Formula, Symmetry, Method, Unit cell volume [Å³], Number of formula units Z
monoclinic TcBr3, "C2/c, No. 15", r²SCAN+rVV10, 825.6, 8